Calculated properties

Within r²SCAN+rVV10, Mg2WSe4 in C2/m is found to have a volume of the unit cell (Z = 4) of 614.6 Å³.
Mg3ZnS4 in No. 166 was studied in PBEsol, where its volume of the unit cell (hexagonal axes, 24 atoms) equals 407.3 Å³ and its volume per atom equals 16.97 Å³.
Within r²SCAN, La7Pd2Ag2 in No. 44 is found to have a volume of the unit cell of 680.5 Å³ and a number of atoms in the cell of 22.
NiCu2 in No. 225 was studied in SevenNet-l3i5 (machine-learned potential), where its volume of the unit cell equals 165.0 Å³ and its number of atoms in the cell equals 12.
Pd2GeSi in No. 31 was studied in PBEsol, where its volume of the unit cell (8 atoms) equals 121.4 Å³.
Within r²SCAN+rVV10, ThCoH4 in No. 11 is found to have a volume of the unit cell (Z = 2) of 110.8 Å³ and a volume per atom of 9.230 Å³.
Within r²SCAN, V2B3 in No. 63 is found to have a volume of the unit cell of 164.9 Å³ and a number of atoms in the cell of 20.
K2Au2SeS3 in No. 38 was studied in PBEsol, where its volume of the unit cell equals 399.1 Å³ and its number of formula units Z equals 2.
Ba4Sn2As5 in No. 10 was studied in PBEsol, where its volume of the unit cell equals 329.5 Å³ and its number of atoms in the cell equals 11.
YbMnIn5 in No. 123 was studied in MACE-MPA-0 (machine-learned potential), where its volume of the unit cell (Z = 1) equals 169.7 Å³.
Within r²SCAN, CaCu5 in P6/mmm is found to have a volume of the unit cell of 88.44 Å³ and a number of formula units Z of 1.
stannite Cu2ZnSiTe4 in I-42m was studied in r²SCAN, where its volume of the unit cell equals 425.4 Å³ and its number of formula units Z equals 2.
YSbSe3 in P21/m was studied in r²SCAN+rVV10, where its volume of the unit cell equals 283.6 Å³ and its number of atoms in the cell equals 10.
Within r²SCAN, SrNbO3 in No. 63 is found to have a volume of the unit cell (20 atoms) of 272.0 Å³.
AgBr3 in No. 166 was studied in r²SCAN, where its volume of the unit cell (hexagonal axes, 12 atoms) equals 376.1 Å³.
Within r²SCAN+rVV10, Ga2Zn2O5 in No. 164 is found to have a volume of the unit cell (9 atoms) of 91.69 Å³.
Within r²SCAN, SnGeO4 in No. 65 is found to have a volume of the unit cell of 128.0 Å³ and a number of formula units Z of 2.
Ag4Au5Zn in P2/m was studied in r²SCAN+rVV10, where its volume of the unit cell equals 167.5 Å³ and its number of atoms in the cell equals 10.
MgBe2SeS2 in No. 9 was studied in HSE06, where its volume of the unit cell (Z = 4) equals 426.1 Å³ and its volume per atom equals 17.75 Å³.
Within r²SCAN, orthorhombic NdBO3 is found to have a volume of the unit cell (20 atoms) of 235.0 Å³ and a volume per atom of 11.75 Å³.
Within PET-MAD-S 1.6 (machine-learned potential), AlBP2 in P-4m2 is found to have a volume of the unit cell of 63.10 Å³ and a number of atoms in the cell of 4.
Ca3MgSe4 in No. 123 was studied in r²SCAN+rVV10, where its volume of the unit cell (Z = 1) equals 196.2 Å³.
Within BEEF-vdW, Na7Co2O6 in No. 15 is found to have a volume of the unit cell of 889.8 Å³ and a number of formula units Z of 4.
Within PBEsol, Li2Al2SeS3 in No. 5 is found to have a volume of the unit cell of 325.5 Å³ and a number of formula units Z of 2.
Within r²SCAN, GaB4N5 in No. 160 is found to have a volume of the unit cell (hexagonal axes) of 207.7 Å³ and a number of formula units Z of 3.
Within r²SCAN, CaAgGa2 in Cmcm is found to have a volume of the unit cell of 319.5 Å³ and a number of atoms in the cell of 16.
Ag3PrBi2 in No. 164 was studied in MACE-MPA-0 (machine-learned potential), where its volume of the unit cell (6 atoms) equals 150.2 Å³.
CaF2-type CoSi2 was studied in PET-MAD-S 1.6 (machine-learned potential), where its volume of the unit cell equals 149.7 Å³ and its number of atoms in the cell equals 12.
Pt2In2Te5 in No. 156 was studied in r²SCAN+rVV10, where its volume of the unit cell (Z = 8) equals 1903 Å³.
Within r²SCAN, CrV3Se3S in No. 1 is found to have a volume of the unit cell (8 atoms) of 143.1 Å³ and a volume per atom of 17.89 Å³.
Within r²SCAN, CsAuO2 in Cmcm is found to have a volume of the unit cell of 394.9 Å³, a number of atoms in the cell of 16 and a volume per atom of 24.68 Å³.
SrMgO2 in No. 152 was studied in r²SCAN+D4, where its volume of the unit cell (12 atoms) equals 182.4 Å³.